compound  space group  functional  result
BaF2FeO4P  P21/c  r2SCAN+U  DOS effective mass m_d* of the conduction band 28 m₀; conduction band effective density of states N_c at 300 K 3.6e+21 cm^-3; separation between the lowest conduction band and the next one of the same spin 0.00 eV; m_h* 6.3 m₀; valence-band density-of-states effective mass 4.7 m₀; N_v at 300 K 2.6e+20 cm^-3
AcLa2Rb3Te6  C2/m  r2SCAN+rVV10  DOS effective mass m_d* of the conduction band 1.4 m₀; conduction band effective density of states N_c at 300 K 4.1e+19 cm^-3; energy distance from the lowest conduction band to the next 0.17 eV; m_h* 0.84 m₀; valence-band density-of-states effective mass 1.5 m₀; N_v at 300 K 4.7e+19 cm^-3
Dy2ErK3O6  C2/m  r²SCAN  DOS effective mass m_d* of the conduction band 1.5 m₀; conduction band effective density of states N_c at 300 K 4.5e+19 cm^-3; energy distance from the lowest conduction band to the next 0.76 eV
BCaO5Ta  C2/c  r²SCAN  DOS effective mass m_d* of the conduction band 1.8 m₀; conduction band effective density of states N_c at 300 K 6.2e+19 cm^-3; energy distance from the lowest conduction band to the next 0.58 eV; m_h* 3.3 m₀; valence-band density-of-states effective mass 5.1 m₀; N_v at 300 K 2.9e+20 cm^-3
Rb2NaLuI6  Fm-3m  r2SCAN+rVV10  DOS effective mass m_d* of the conduction band 3.8 m₀; conduction band effective density of states N_c at 300 K 1.8e+20 cm^-3; energy distance from the lowest conduction band to the next 0.00 eV; m_h* 1.2 m₀; valence-band density-of-states effective mass 5.2 m₀; N_v at 300 K 3e+20 cm^-3
BLaMoO6  P21/c  r²SCAN  DOS effective mass m_d* of the conduction band 7.3 m₀; conduction band effective density of states N_c at 300 K 5e+20 cm^-3; energy distance from the lowest conduction band to the next 0.00 eV; m_h* 4.8 m₀; valence-band density-of-states effective mass 6.9 m₀; N_v at 300 K 4.6e+20 cm^-3
CeHICl  P-3m1  r2SCAN+rVV10  DOS effective mass m_d* of the conduction band 34 m₀; conduction band effective density of states N_c at 300 K 5e+21 cm^-3; separation between the lowest conduction band and the next one of the same spin 0.00 eV; energy separation to the opposite-spin conduction band minimum 0.63 eV; m_h* 5.0 m₀; valence-band density-of-states effective mass 2.6 m₀
K4Ho3BiTe8  R-3m  r2SCAN+rVV10  DOS effective mass m_d* of the conduction band 1.2 m₀; conduction band effective density of states N_c at 300 K 3.3e+19 cm^-3; energy distance from the lowest conduction band to the next 0.00 eV; m_h* 0.69 m₀; valence-band density-of-states effective mass 1.3 m₀; N_v at 300 K 3.7e+19 cm^-3
Cu3KS2  C2/m  r²SCAN  DOS effective mass m_d* of the conduction band 0.30 m₀; conduction band effective density of states N_c at 300 K 4.2e+18 cm^-3; energy distance from the lowest conduction band to the next 0.57 eV; m_h* 0.85 m₀; valence-band density-of-states effective mass 2.1 m₀; N_v at 300 K 7.6e+19 cm^-3
AgBr6CeNa2  C2  r2SCAN+U  DOS effective mass m_d* of the conduction band 28 m₀; conduction band effective density of states N_c at 300 K 3.7e+21 cm^-3; separation between the lowest conduction band and the next one of the same spin 0.01 eV; energy separation to the opposite-spin conduction band minimum 0.86 eV; valence-band density-of-states effective mass 25 m₀; N_v at 300 K 3.1e+21 cm^-3
F6MnSn  P312  r2SCAN+U  DOS effective mass m_d* of the conduction band 0.59 m₀; conduction band effective density of states N_c at 300 K 1.2e+19 cm^-3; separation between the lowest conduction band and the next one of the same spin 1.23 eV; m_h* 26 m₀; valence-band density-of-states effective mass 17 m₀; N_v at 300 K 1.7e+21 cm^-3
ErKO8S2  P21/c  r²SCAN  DOS effective mass m_d* of the conduction band 4.3 m₀; conduction band effective density of states N_c at 300 K 2.2e+20 cm^-3; energy distance from the lowest conduction band to the next 0.00 eV; m_h* 21 m₀; valence-band density-of-states effective mass 17 m₀; N_v at 300 K 1.8e+21 cm^-3
La2Rb3S6Y  C2/m  r2SCAN+rVV10  DOS effective mass m_d* of the conduction band 1.4 m₀; conduction band effective density of states N_c at 300 K 4.3e+19 cm^-3; energy distance from the lowest conduction band to the next 0.30 eV; m_h* 1.3 m₀; valence-band density-of-states effective mass 2.4 m₀; N_v at 300 K 9.3e+19 cm^-3
CoHNaO7P2  P1  r2SCAN+U  DOS effective mass m_d* of the conduction band 25 m₀; conduction band effective density of states N_c at 300 K 3.1e+21 cm^-3; separation between the lowest conduction band and the next one of the same spin 0.05 eV; m_h* 36 m₀; valence-band density-of-states effective mass 12 m₀; N_v at 300 K 1e+21 cm^-3
Ca2Bi10O17  Cm  r2SCAN+rVV10  DOS effective mass m_d* of the conduction band 1.3 m₀; conduction band effective density of states N_c at 300 K 3.8e+19 cm^-3; energy distance from the lowest conduction band to the next 0.05 eV; m_h* 7.1 m₀; valence-band density-of-states effective mass 10 m₀; N_v at 300 K 8.3e+20 cm^-3
NaSrAuSe2  P2/c  r2SCAN+rVV10  DOS effective mass m_d* of the conduction band 0.77 m₀; conduction band effective density of states N_c at 300 K 1.7e+19 cm^-3; energy distance from the lowest conduction band to the next 0.03 eV; m_h* 0.74 m₀; valence-band density-of-states effective mass 0.74 m₀; N_v at 300 K 1.6e+19 cm^-3